Computed values

With PBE, from the optical spectrum, we obtain for yttrium silver iodide (Y2AgI2) (P-3m1) (wavelength: 1550, thickness: 10) a free-carrier plasma frequency ω_p of 2.19 eV.
With r2SCAN+rVV10, from the optical spectrum, we obtain for BaPtBi intermetallic (P-6m2) a free-carrier plasma frequency ω_p of 3.97 eV.
Calculations on potassium copper phosphide (K2Cu5P3) (R3m) with r2SCAN+rVV10, from the optical spectrum yield a free-carrier plasma frequency ω_p of 4.30 eV.
With r2SCAN, from the optical spectrum, we obtain for scandium ruthenium carbide (ScRu3C) (Pm-3m) a free-carrier plasma frequency ω_p of 4.39 eV.
With r2SCAN, from the optical spectrum, we obtain for thallium promethium iodide (TlPm2I2) (R-3m) (wavelength: 530, thickness: 10) a free-carrier plasma frequency ω_p of 2.15 eV.
Calculations on Hg2Cd intermetallic (I4/mmm) (wavelength: 413, thickness: 10) with r2SCAN, from the optical spectrum yield a free-carrier plasma frequency ω_p of 7.80 eV.
With r2SCAN, from the optical spectrum, we obtain for calcium arsenide (CaAs9) (R-3m) a free-carrier plasma frequency ω_p of 3.33 eV.
With r2SCAN, from the optical spectrum, we obtain for Li12CaHg intermetallic (Fm-3c) a free-carrier plasma frequency ω_p of 4.45 eV.